First-principles data

Crystal, Symmetry, System, Functional, Remark, Result
AlTlRb2F6, Fm-3m, -, DFT-r2SCAN, -, energy above the hull (EAH) 14 meV atom⁻¹; E_coh 4.42 eV/atom; ρ 4.90 g/cc; DFT+SOC formation energy -3.159 eV/atom
melt-quenched amorphous Ga5Ge18Te77, -, -, r2SCAN+rVV10, a learned potential made the glass, "c_v (harmonic, 500 K) 0.215 kJ/(kg K); c_v (harmonic, 600 K) 0.216 kJ/(kg K)"
In4As3P, Pmm2, "neutral vacancy on the As sublattice (V_As), As-rich chemical potential, lattice site 1c, frac. coords. [0.5, 0, 0.25]", r2SCAN+rVV10, -, energy of formation with atoms fixed at their unrelaxed positions 2.85 eV
α-nickel monosulfide, -, -, r2SCAN0, in its own antiferromagnetic order, magnetic moment per atom 0.00 μB per atom